Calculated properties

When W on Ta's site in Sr2TaN3 (space group Cmc21) is calculated with r2SCAN with HSE06 band edges (remark: further charges may be stable), the 0–0 transition energy for hole capture starting from charge state 0 is 2.65 eV, the d$_{FC}$ (hole capture, initial charge state 0) is 0.81 eV, the mean energy of the phonons coupled to hole capture by a centre of charge 0 is 68 meV, the Huang–Rhys factor (lower bound) for hole capture in the 0 charge state is 11.9, the ΔE$_{b}$ (classical, nonradiative hole capture, q = 0) is 1.05 eV and the E$_{em}$ (radiative h⁺ capture, initial charge 0) is 1.84 eV.

We ran r2SCAN with HSE06 band edges on La on Ca's site in Li4Ca(BO3)2 (space group Pnnm) (remark: further charges may be stable) and found that its 0–0 transition energy for hole capture starting from charge state -1 is 5.71 eV, its d$_{FC}$ (hole capture, initial charge state -1) is 2.03 eV, its mean energy of the phonons coupled to hole capture by a centre of charge -1 is 91 meV, its ΔE$_{b}$ (classical, nonradiative hole capture, q = -1) is 1.67 eV, its E$_{em}$ (radiative h⁺ capture, initial charge -1) is 3.68 eV and its luminescence band width at 300 K for capture of a hole by the defect with charge -1 is 1.04 eV.